Calculated properties

According to r²SCAN, against HSE06's band edges, an arsenic substitutional on oxygen in dmitryivanovite (calcium monoaluminate) has a defect emission peak energy of 2.73 eV and a defect capture barrier Eb (classical) of 1.77 eV.